1. Ag3 S1 Te1 (space group R-3, no. 148): r²SCAN permittivity at 633 nm (ε1) 8.5, permittivity at 633 nm (ε2) 4.4
2. Ag1 C1 Ti3 (space group Pm-3m, no. 221): r²SCAN permittivity at 633 nm (ε1) 11, permittivity at 633 nm (ε2) 28
3. Ga2 Pd2 Sr1 (space group P4/nmm, no. 129): r²SCAN permittivity at 633 nm (ε1) -13, permittivity at 633 nm (ε2) 9.5
4. Ga16 Hf6 Rh7 (space group Fm-3m, no. 225): r²SCAN permittivity at 633 nm (ε1) 10, permittivity at 633 nm (ε2) 20
5. Ca3 Ni2 Si3 (space group Cmcm, no. 63): r²SCAN permittivity at 633 nm (ε1) -0.64, permittivity at 633 nm (ε2) 10
6. SrGaZr2N4 (space group Cmcm): r²SCAN permittivity at 633 nm (ε1) 8.6, permittivity at 633 nm (ε2) 2.2
7. Ge4 Si2 Sr3 (space group C2/m, no. 12): r²SCAN permittivity at 633 nm (ε1) -1.2, permittivity at 633 nm (ε2) 10
8. Au1 In1 Ni1 Pd1 (space group F-43m, no. 216): r²SCAN permittivity at 633 nm (ε1) -6.7, permittivity at 633 nm (ε2) 18
9. Bi1 Sb2 Sc3 (space group C2/c, no. 15): r2SCAN+rVV10 permittivity at 633 nm (ε1) 8.4, permittivity at 633 nm (ε2) 17
10. Ca3Au4Ga4 (space group Immm): r²SCAN permittivity at 633 nm (ε1) -7.4, permittivity at 633 nm (ε2) 14
11. Ge3 Ni4 Sn1 Sr2 (space group P-4m2, no. 115): r²SCAN permittivity at 633 nm (ε1) -6.8, permittivity at 633 nm (ε2) 11
12. La4ZnGa2 (space group R-3m): r²SCAN permittivity at 633 nm (ε1) -3.1, permittivity at 633 nm (ε2) 19
13. YScMgIn (space group F-43m): r²SCAN permittivity at 633 nm (ε1) -1.4, permittivity at 633 nm (ε2) 20
14. Fe1 Ga1 Ir2 (space group Fm-3m, no. 225): r²SCAN permittivity at 633 nm (ε1) 16, permittivity at 633 nm (ε2) 24
15. La1 Pd3 Zn9 (space group C2/m, no. 12): r²SCAN permittivity at 633 nm (ε1) -9.9, permittivity at 633 nm (ε2) 13
16. Zr2ZnGa3 (space group R-3m): r²SCAN permittivity at 633 nm (ε1) 11, permittivity at 633 nm (ε2) 26
17. As12 Ca1 Ir4 (space group Im-3, no. 204): r²SCAN permittivity at 633 nm (ε1) 23, permittivity at 633 nm (ε2) 5.0
18. Ag1 Ga1 Se4 Zn2 (space group Pm, no. 6): r²SCAN permittivity at 633 nm (ε1) 7.9, permittivity at 633 nm (ε2) 0.83
19. In1 N1 Zr2 (space group Cmcm, no. 63): r²SCAN permittivity at 633 nm (ε1) 1.2, permittivity at 633 nm (ε2) 16
20. Ag1 Ga2 (space group P4/mmm, no. 123): r²SCAN permittivity at 633 nm (ε1) -12, permittivity at 633 nm (ε2) 25
21. Na2 Tl7 (space group P-31m, no. 162): r²SCAN permittivity at 633 nm (ε1) -20, permittivity at 633 nm (ε2) 16
22. Bi1 Pd2 Pt1 (space group P4/mmm, no. 123): r²SCAN permittivity at 633 nm (ε1) 11, permittivity at 633 nm (ε2) 46
23. Hf1 Ni8 Y3 (space group R3m, no. 160): r²SCAN permittivity at 633 nm (ε1) -13, permittivity at 633 nm (ε2) 29
24. Fe3 Sc1 Ta2 (space group P4/mmm, no. 123): r²SCAN permittivity at 633 nm (ε1) 8.0, permittivity at 633 nm (ε2) 23
25. Ag4 Al8 Ca1 (space group I4/mmm, no. 139): r²SCAN permittivity at 633 nm (ε1) -9.2, permittivity at 633 nm (ε2) 38
26. Ca1 Mg5 (space group P6/mmm, no. 191): r²SCAN permittivity at 633 nm (ε1) -20, permittivity at 633 nm (ε2) 15
27. Ag5 Pd1 Se5 (space group C2/m, no. 12): r²SCAN permittivity at 633 nm (ε1) -0.43, permittivity at 633 nm (ε2) 9.5
28. Ge1 Mn3 Sn2 (space group P6/mmm, no. 191): r²SCAN permittivity at 633 nm (ε1) -0.07, permittivity at 633 nm (ε2) 22
29. YCo2Sb2 (space group P4/nmm): r²SCAN permittivity at 633 nm (ε1) 2.5, permittivity at 633 nm (ε2) 15
30. Al1 Mg5 Pd1 (space group P4/mmm, no. 123): r²SCAN permittivity at 633 nm (ε1) -21, permittivity at 633 nm (ε2) 23
31. LaAu4Ga4 (space group P42/nmc): r²SCAN permittivity at 633 nm (ε1) -7.8, permittivity at 633 nm (ε2) 25
32. Cu1 Pt2 Sn1 (space group I4/mmm, no. 139): r²SCAN permittivity at 633 nm (ε1) -0.54, permittivity at 633 nm (ε2) 12